Simulation summary

rhombohedral lanthanum aluminum oxide, vacancy-mediated O self-diffusion, doubly positive | RPA+ on HSE06's orbitals (remark: not checked against measurements) | migration energy for a nearest-neighbour jump of 2.68 Å: 0.74 eV
chalcopyrite magnesium germanium diphosphide, Au dopant on a Ge site (Au_{Ge}), 1 of 8 replaced | HSE06 | calculated largest spacing between adjacent energy levels near the Fermi level: 1.586 eV | calculated highest occupied to lowest unoccupied eigenvalue gap: 0.000 eV; vs lab value: undoped MgGeP2 (sphalerite, F-43m): band gap 2.0 eV
europium diselenide in P4/nmm | PET-OMat-S (machine-learned potential) | volume per atom: 25.0 Å3/atom
BeZnSe2 in P-4m2, S dopant on a Se site (S_{Se}), 1 of 16 replaced | r²SCAN | length of lattice vector a: 3.799 Å | unit-cell edge length c: 5.451 Å | average distance from the dopant site to its 4 nearest neighbors: 2.252 Å | lattice volume change on a per-atom basis: -0.986 %
CsAgPSe3 in P21/c, at 300 K | r²SCAN+rVV10 | lattice thermal conductivity κL of an individual 100 nm crystallite along the a axis: 0.47 W/m-K | intragrain lattice thermal conductivity along b for a grain size of 100 nm: 0.31 W/m-K | κL ∥ c (within one 100 nm grain): 0.35 W/m-K
In4GaSn in P4/mmm | r²SCAN (remark: elastically unstable) | stiffness matrix element C11: 37.0 GPa | stiffness matrix element C12: 50.3 GPa | stiffness matrix element C13: 42.6 GPa | stiffness matrix element C33: 59.3 GPa | stiffness matrix element C44: -5.2 GPa | stiffness matrix element C66: 19.9 GPa
InSe(0001) (P-6m2)/La2O3(0001) (P-3m1) junction | r²SCAN+rVV10 | separation work: 0.405 J/m² | shortest nearest-neighbour distance across the interface: 3.41 Å | interface dipole potential step ΔV: -0.172 eV
CaSiTeO6 in P312 | r²SCAN | density of states effective mass for electrons: 0.59 mₑ | Nc at room temperature: 1.1e+19 per cm³ | energy difference between the first and second conduction bands: 3.84 eV | mh: 6.9 mₑ | mdh*: 14 mₑ | valence band effective density of states Nv at room temperature: 1.3e+21 per cm³
InGa7As8 in F-43m | r²SCAN | net magnetization: 0.00 μ_B/atom
Sc4RhPt2 in R-3m | r²SCAN | partial DOS of Sc 3d states at EF per eV and Sc atom: 0.35 | partial DOS of Rh 4d states at EF per eV and Rh atom: 0.084 | partial DOS of Pt 5d states at EF per eV and Pt atom: 0.050
In2AsP in I-42d | r²SCAN+rVV10 | highest lattice vibrational frequency: 334 cm^-1 | highest LO phonon frequency at Γ: 334 cm^-1 | phonon band center: 177 cm^-1 | TD derived from the average phonon frequency: 339 K | maximum phonon gap: 69 cm^-1 | vibrational energy at 0 K: 32.9 meV/atom
2H-indium(II) selenide in P63/mmc | perturbation theory (r²SCAN) | electronic dielectric constant supplied to AMSET: 7.1
Sr4TlSn3 in Pmm2 | r²SCAN | L* value: 75 | CIELAB red-green coordinate a*: -3 | b* coordinate in CIELAB colour space: 1 | metric chroma C*ab: 3
Naples yellow in Ima2 | r²SCAN | VB1–VB2 splitting: 0.00 eV
α-strontium orthophosphate in R-3m, absolute temperature 300 K | r²SCAN | median velocity of the phonons responsible for heat conduction: 2.7 km/s | median heat-carrier lifetime: 2.0 ps
Ti5GeSb3 in P63/mcm | r²SCAN | N(EF): 0.60 per eV per atom
MgSc2Hf3N6 in C2/m | r²SCAN | stiffness matrix element C44: 174 GPa | stiffness matrix element C55: 177 GPa | stiffness matrix element C66: 178 GPa | stiffness matrix element C15: 3.1 GPa | stiffness matrix element C25: 1.9 GPa | stiffness matrix element C35: 10.9 GPa
TaCN3 in R-3 | r²SCAN+rVV10 | heat of formation: -0.53 eV per atom
La3In5S12 in Ia-3d | r²SCAN+rVV10 shifted to the HSE06 gap | direct absorption coefficient at 589 nm: 0.00 per μm | ideal solar cell efficiency for a 0.5 μm thick absorber with direct absorption only: 9.0 %
TiNi9As2 in P4/mmm | r²SCAN | μ_0M_s: 0.075 T | spin polarisation P(EF): 26 %
GaAlPBi in P-4m2 | r²SCAN | volumetric mass density: 5.456 g cm⁻³ | mean NN distance: 2.499 Å | length of lattice vector a: 4.154 Å | unit-cell edge length c: 11.87 Å | average Bi-site bond length (4 nearest neighbors): 2.674 Å
massicot (lead monoxide), C dopant on an O site (C_{O}) | r²SCAN+rVV10 with HSE06 band edges | number of unpaired electrons (q = +4): 0.00 | number of unpaired electrons (q = +3): 1 | number of unpaired electrons (q = 0): 0.00 | number of unpaired electrons (q = -1): 1 | number of unpaired electrons (q = -2): 0.00
rhombohedral perovskite potassium niobium oxide, biaxially strained by +2% in the (11-20) plane, cell otherwise fixed | HSE06 | calculated bandgap: 3.91 eV
Bi2O2BrCl in P4mm | r²SCAN+D4 | calculated direct gap Eg^dir: 3.09 eV
Ga2ThBr6 in Pnnm | r²SCAN+rVV10 | effective electron mass in the a direction: 28 mₑ | me* along b: 32 mₑ
Ce2Br5F2 in Cmmm | r²SCAN+U | average net Bader charge per Ce atom: 2.24 e | average net Bader charge per Br atom: -0.60 e | average net Bader charge per F atom: -0.75 e
SrY2S4 in Pnma, mobile electrons | HSE06 with spin–orbit coupling | Seebeck coefficient (1e+18 cm⁻³ doping, 300 K): -428 uV/K | Seebeck coefficient (1e+19 cm⁻³ doping, 300 K): -236 uV/K | Seebeck coefficient (1e+20 cm⁻³ doping, 300 K): -83 uV/K
ScTi2Se4 in C2/m | r²SCAN | partial DOS of Sc 3d states at EF per eV and Sc atom: 0.36 | partial DOS of Ti 3d states at EF per eV and Ti atom: 0.79 | partial DOS of Se 4p states at EF per eV and Se atom: 0.040
MgNbRu2 in P4/mmm | r²SCAN | Re εr at 633 nm wavelength: 23 | imaginary permittivity ε″ at 633 nm: 27
FeCoSi in Pnma | r²SCAN | heat of formation: -0.20 eV per atom
NbP(101) (I41md)/AgCu2PS4(110) (Pmn21) junction | r²SCAN+rVV10 (remark: this method failed a lab check: work of separation) | separation work: 1.76 J/m²
Cu3Ag in I4/mmm | PBEsol | calculated bandgap: 0.00 eV